Q: What does HSE06 give for Ba<sub>2</sub>Se<sub>4</sub>Si in Pnma?
A: The computed least direct gap is 3.11 eV and the computed band gap with spin-orbit coupling is 3.06 eV.

Q: What does HSE06 give for BaCm<sub>2</sub>F<sub>8</sub> in C2/m?
A: The computed least direct gap is 7.21 eV and the computed band gap with spin-orbit coupling is 6.28 eV.